crystal  symmetry  experiment  functional  result
K2BaPuO4  P2/m  -  DFT (r2SCAN)  energy above the hull (EAH) 30 meV per atom; atomisation energy per atom 4.87 eV atom⁻¹; D$_{calc}$ 5.84 g/cm³; SOC-corrected formation energy -2.593 eV atom⁻¹
PuCe$_{3}$O$_{4}$Cl$_{4}$  P4mm, #99  -  r²SCAN+U  energy above the hull (EAH) 1 meV per atom; D$_{calc}$ 6.36 g/cm³
CrMn$_{2}$NaF$_{8}$  Cmmm, #65  -  r²SCAN+U  energy above the hull (EAH) 15 meV per atom; D$_{calc}$ 3.66 g/cm³
NaRbTeO$_{4}$  P6$_{3}$, #173  -  DFT (r2SCAN)  energy above the hull (EAH) 74 meV per atom; atomisation energy per atom 3.67 eV atom⁻¹; D$_{calc}$ 3.36 g/cm³; SOC-corrected formation energy -1.456 eV atom⁻¹
GdLiOSe  P4/nmm, #129  -  DFT (r2SCAN)  energy above the hull (EAH) 9 meV per atom; atomisation energy per atom 5.35 eV atom⁻¹; D$_{calc}$ 6.21 g/cm³
GaH$_{2}$P$_{3}$O$_{10}$·2H$_{2}$O  P2/c, #13  -  r²SCAN+rVV10  energy above the hull (EAH) 9 meV per atom; atomisation energy per atom 4.65 eV atom⁻¹; D$_{calc}$ 2.69 g/cm³
inverse spinel Fe$_{2}$MgO$_{4}$  P4$_{1}$22, #91  Fe2MgO4 (spinel, Fd-3m): density 4.518 g/cm³ (X-ray density)  r²SCAN+U  energy above the hull (EAH) 0.0 meV per atom; D$_{calc}$ 4.52 g/cm³
Pu$_{2}$LaCs$_{3}$Se$_{6}$  C2/m, #12  -  r²SCAN+rVV10  energy above the hull (EAH) 3 meV per atom; atomisation energy per atom 4.43 eV atom⁻¹; D$_{calc}$ 6.03 g/cm³